| Crystal | Symmetry | System | Theory | Surface energy σ [J/m²] |
|---|---|---|---|---|
| LaO₃(100) surface | Cmcm | 10.1 Å thin film | SevenNet-0 (machine-learned potential) | 0.8 |
| Ag₇PbCr₈Hf₈S₃₂(111) surface | Fmm2 | - | r2SCAN | 0.6 |